Computed values

We ran DFT (r2SCAN) on α-monocalcium silicate (C2/c, monoclinic) and found that its average on-site harmonic force constant for calcium is 116 N/m, its average on-site harmonic force constant for silicon is 773 N/m and its average on-site harmonic force constant for oxygen is 317 N/m. When MgSnP2 (I-42d) is calculated with DFT (r2SCAN), the average on-site harmonic force constant for magnesium is 101 N/m, the average on-site harmonic force constant for tin is 186 N/m and the average on-site harmonic force constant for phosphorus is 155 N/m.